DFT results

## Ba4Ir2MgO12Zn [P21/m]
r2SCAN results
volume of the unit cell: 550.0 Å³
number of atoms in the cell: 40

## KCdAs (potassium cadmium arsenide) [P4/nmm]
r2SCAN+rVV10 results
volume of the unit cell (6 atoms): 161.7 Å³
volume per atom: 26.95 Å³

## Ca-Y-Ir compound CaYIr4 [F-43m]
LDA results
volume of the unit cell (Z = 4): 410.7 Å³
volume per atom: 17.11 Å³

## Al3Ca3Ge2O14Ta [P321]
HSE06 results
volume of the unit cell: 282.0 Å³
number of atoms in the cell: 23

## ScPd2Si2 (scandium palladium silicide) [I4/mmm]
PBEsol results
volume of the unit cell (10 atoms): 157.2 Å³
volume per atom: 15.72 Å³

## Al3GaP3As [Amm2]
PBEsol results
volume of the unit cell (16 atoms): 335.7 Å³
volume per atom: 20.98 Å³

## ordered PbGe0.5Sn0.5 [P-4m2]
r2SCAN+rVV10 results
volume of the unit cell: 139.6 Å³
number of atoms in the cell: 4

## PSSe2Zn [P-1]
MACE-MPA-0+D3(BJ) (machine-learned potential) results
volume of the unit cell (Z = 2): 215.6 Å³
volume per atom: 21.56 Å³

## La-Cu compound La5Cu6 [Cmmm]
r2SCAN results
volume of the unit cell: 526.0 Å³
number of formula units Z: 2
volume per atom: 23.91 Å³

## ZrPt3Si2 (zirconium platinum silicide) [P6/mmm]
AM05 results
volume of the unit cell (6 atoms): 95.12 Å³
volume per atom: 15.85 Å³

## RbKO (rubidium potassium oxide) [F-43m]
vdW-DF-cx results
volume of the unit cell: 277.0 Å³
number of atoms in the cell: 12

## FeW23N48 (iron tungsten nitride) [C222]
r2SCAN results
volume of the unit cell (144 atoms): 2948 Å³

## Ti3SiC4 [P-43m]
r2SCAN+SOC results
volume of the unit cell (8 atoms): 99.49 Å³

## BaNiRuGe2 [F222]
r2SCAN+rVV10 results
volume of the unit cell (Z = 4): 408.8 Å³

## Ba2SrSn3O9 (barium strontium tin oxide) [P4/mmm]
PBEsol results
volume of the unit cell: 207.4 Å³
number of formula units Z: 1
volume per atom: 13.83 Å³

## Ge5Si2C [P3m1]
HSE06 results
volume of the unit cell: 154.5 Å³
number of atoms in the cell: 8